DFT results

the YNi2(100)/t-HfO2(001) interface was studied in r2SCAN+rVV10 with HSE06 band edges (remark: this method failed a lab check: a barrier's change between two metals on one substrate), where its φBn equals 1.50 eV and its φBp equals 4.81 eV.

Within r2SCAN+rVV10 with HSE06 band edges, the CoSi2(110)/hexagonal CuI(11-20) interface (remark: this method failed a lab check: a barrier's change between two metals on one substrate) is found to have a φBn of 1.95 eV and a φBp of 0.641 eV.

Within r2SCAN+rVV10 with HSE06 band edges, the NbIr(101)/BaZrO3(100) interface, coincidence cell 3 (remark: this method failed a lab check: a barrier's change between two metals on one substrate) is found to have a φBn of 1.03 eV and a φBp of 3.65 eV.

the LuMg(111)/MgTa2O6(101) interface was studied in r2SCAN+rVV10 with HSE06 band edges (remark: this method failed a lab check: a barrier's change between two metals on one substrate), where its φBn equals 0.27 eV and its φBp equals 4.17 eV.